* Se in place of Si at the interface of ScSi(010) on Si(001), 1.69×10¹⁴ per cm²: r²SCAN (remark: a lone dopant may differ; an idealized interface; this method failed its lab check) transfer energy from bulk Si to bulk ScSi -2.11 eV